Simulation summary

compound; space group; method; magnetization M [Bohr magnetons per atom]
RbAgTe; No. 62; r²SCAN+rVV10; 0.00